Calculated properties

Calculations on cristobalite-type boron arsenate with r2SCAN+rVV10 yield a calculated density of 3.71 g/cm3, an energy relative to competing phases of -53 meV per atom and an E<sub>coh</sub> per atom of 5.33 eV atom⁻¹. Experimentally, BAsO4 (I-4) has a density of 3.64 g/cm³.
Calculations on Mn2NbAl in Fm-3m with DFT (r2SCAN) yield a free-carrier plasma frequency of 4.29 eV, an rms Fermi velocity ⟨v_F²⟩^(1/2) of 3.79 ×10⁵ m/s, a ρ<sub>0λ</sub> product of 10.9 ×10⁻¹⁶ Ω m² and a current spin polarisation P of 14 %.